DFT-r2SCAN gives Ti6MoIn (R-3m, no. 166) a largest spin moment within a sphere of 1.27 μB.